Simulation summary

| Crystal | Symmetry | Theory | Result |
|---|---|---|---|
| Rb$_3$NbSe$_4$ | I$\bar{4}$2m | PBE | volume of the conventional unit cell 749.3 Å³; number of atoms in the cell 16; volume per atom 46.83 Å³ |
| MgNbZn$_2$ | Fm$\bar{3}$m | LDA | volume of the conventional unit cell 245.1 Å³; number of formula units Z 4 |
| Sn3Pb | I-42d | r²SCAN | volume of the conventional unit cell 463.4 Å³; number of atoms in the cell 16 |
| VNbO$_4$ | Cmmm | PBEsol | volume of the conventional unit cell 129.2 Å³; number of formula units Z 2 |